Calculations on InSbSe (Cm) with r2SCAN+rVV10 yield a hole eff. mass (4° from bc-plane normal) of 0.34 m_0, a m_h at 4° to [001] of 0.75 m_0 and a b-axis hole effective mass of 2.2 m_0.

With r2SCAN, we obtain for In2 O16 Rb2 Te6 (No. 2) a DOS effective mass m_d* of the conduction band of 4.3 m_0, an effective DOS N_c (T = 300 K) of 2.2e+20 cm⁻³, a ΔE to next CB of 0.32 eV, a hole effective mass m_p* of 3.6 m_0, a hole density-of-states effective mass of 5.1 m_0 and a N_V (300 K) of 2.9e+20 cm⁻³.

Calculations on Ac1 Pa1 S4 (No. 123) (temp. 300 K) with r2SCAN+rVV10 yield a median heat-carrier MFP of 28 nm, a median v_g (heat carriers) of 2.6 km/s and a median relaxation time of heat-carrying phonons of 12 ps.

Calculations on P1 Sb2 Ti4 (No. 55) with r2SCAN yield a mean imaginary dielectric constant ε₂ due to interband transitions at wavelengths of 800 to 2500 nm of 30.

With r2SCAN, we obtain for Cr2 Pd8 V1 (No. 12) a number of 3d electrons per vanadium atom in filled states of 3.6, a DOS-weighted average of E − E_F over occupied V 3d states of -1.96 eV, a number of 3d electrons per chromium atom in filled states of 4.8, a DOS-weighted average of E − E_F over occupied Cr 3d states of -1.80 eV, a number of 4d electrons per palladium atom in filled states of 9.3 and a DOS-weighted average of E − E_F over occupied Pd 4d states of -2.96 eV.

Calculations on half-Heusler LiZnAs with r2SCAN yield a static ε_r of 15.9. Experiment gives it a static permittivity of 10 (zincblende).

Calculations on Cd1 I3 Li1 (No. 12) with r2SCAN+rVV10 yield an E_exf per unit area of 13.1 meV/Å^2, an E_exf of 41 meV per atom and a single-layer ionization energy (IE) of 6.78 eV.

Calculations on N7 P3 Sr3 (No. 13) with r2SCAN yield a B_0 of 104 GPa.

With r2SCAN, we obtain for ordered Hf0.5Ti0.5AgGe2 (No. 99) an E_f of -0.24 eV per atom.

Calculations on a monoclinic TaSe3(001)/ferroelectric orthorhombic HfO2(100) stack, coincidence cell 2 with r2SCAN+rVV10 (remark: this method failed a lab check: work of separation) yield a separation work of 0.241 J m⁻².

Calculations on O5 P1 W1 (No. 33) with r2SCAN+U (remark: without LO-TO splitting) yield a top zone-centre optical mode of 1258 cm⁻¹.

With r2SCAN, we obtain for Al9 Ga4 Sc11 (No. 65) an E_f of -0.52 eV per atom.

With r2SCAN+rVV10, we obtain for O7 Ti1 Y2 (No. 36) a total magnetic moment per atom of 0.00 μ_B/atom.

Calculations on holes in BaPdTe (I41md) with r2SCAN+SOC (remark: The undoped crystal's own electrons and holes change the coefficient by 10 μV/K or more up to 10¹⁸ per cm³ at 600 K and up to 10¹⁹ at 900 K, and the second set's often at heavier doping and lower temperature too. Those values hang on the gap, and on giving electrons and holes the same relaxation time. r2SCAN usually makes a gap too narrow. HSE06 gives these bands a gap of 1.08 eV) yield a Seebeck coefficient at 600 K and a carrier concentration of 1e+18 cm⁻³ of 573 μV/K, a Seebeck coefficient at 600 K and a carrier concentration of 1e+19 cm⁻³ of 450 μV/K, a Seebeck coefficient at 600 K and a carrier concentration of 1e+20 cm⁻³ of 258 μV/K and a Seebeck coefficient at 600 K and a carrier concentration of 1e+21 cm⁻³ of 96 μV/K.

With r2SCAN, we obtain for Sr1 Zn4 (No. 139) a volume-normalised absorption cross-section of a small spherical particle in water over 400–700 nm of 23 μm²/μm³ and a volume-normalised absorption cross-section of a small spherical particle in water over 700–1350 nm of 3.8 μm²/μm³.

With r2SCAN, we obtain for LaAu6Al3 (P1) an elastic constant C45 of -3.9 GPa, an elastic constant C46 of -4.1 GPa and an elastic constant C56 of 9.7 GPa.